Computed values

At the r²SCAN level, B1 CaS shows a band edge's slope at 300 K (valence edge at a fixed lattice) of 0.21 meV/K, a band edge's zero point shift (valence edge at a fixed lattice) of 87 meV and a band edge's shift at 300 K (valence edge at a fixed lattice) of 121 meV. According to r²SCAN, ZnScRhO4 (Imma) has a band edge's slope at 300 K (conduction edge at a fixed lattice) of -0.20 meV/K, a band edge's zero point shift (conduction edge at a fixed lattice) of -117 meV and a band edge's shift at 300 K (conduction edge at a fixed lattice) of -147 meV. At the r²SCAN level, Co3InSnS2 (R-3m) shows a band edge's slope at 300 K (conduction edge at a fixed lattice) of -0.12 meV/K, a band edge's zero point shift (conduction edge at a fixed lattice) of -21 meV and a band edge's shift at 300 K (conduction edge at a fixed lattice) of -46 meV. According to r²SCAN, MgCdTe2 (R3m) has a band edge's slope at 300 K (valence edge at a fixed lattice) of 0.30 meV/K, a band edge's zero point shift (valence edge at a fixed lattice) of 36 meV and a band edge's shift at 300 K (valence edge at a fixed lattice) of 108 meV.